formula, space group, functional, ε1 at 633 nm, imaginary part of the relative permittivity at 633 nm
YZnIn, P63mc, DFT-r2SCAN, -4.1, 21
CmAuAl4Ge2, No. 166, DFT-r2SCAN, 13, 19
CaAl2Si2, No. 194, DFT-r2SCAN, 18, 7.4
La2AlGe3, No. 25, DFT-r2SCAN, -8.8, 15
Y3Pt2Au, No. 123, DFT-r2SCAN, -4.0, 7.4
Sc4RhPdGa2, No. 166, DFT-r2SCAN, 0.78, 7.0
Zr6MoIn, R-3, DFT-r2SCAN, -3.2, 25
Ta4Mn5Al, No. 123, DFT-r2SCAN, 8.9, 30
Ba2Pd6BiAs, No. 166, DFT-r2SCAN, 1.9, 17
Sr4Cu3Ag, No. 25, DFT-r2SCAN, -9.3, 11
Ba2IrNSe, No. 123, r²SCAN+rVV10, 4.3, 3.9
LaNiCuAl, No. 160, DFT-r2SCAN, -6.1, 15
SrPtAuIn, No. 160, DFT-r2SCAN, -7.9, 7.5
YMgInAl, No. 47, DFT-r2SCAN, 0.00, 31
ErRh3B2, P6/mmm, DFT-r2SCAN, -1.9, 16
Pd4Al3, No. 148, DFT-r2SCAN, -8.8, 6.8